According to r2SCAN, Cu10Si3 (P63/m, #176) has an intraband plasma frequency of 5.93 eV, a √⟨v_F²⟩ of 8.95 ×10⁵ m/s, a ρ_0λ product of 12.9 ×10⁻¹⁶ Ω m², a minimum plasma frequency of 5.93 eV, a ħω_p (max) of 5.94 eV and a ρ × λ (best axis) of 12.3 ×10⁻¹⁶ Ω m². At the r²SCAN + SOC level, ErBi2O4Br (P4/mmm) shows a carrier concentration n = p in the undoped material at 900 K of 2.4e+15 per cm³.